Computed values

BaSrB2S5 (P1); r²SCAN; unit cell volume 241.7 Å³; number of atoms in the cell 9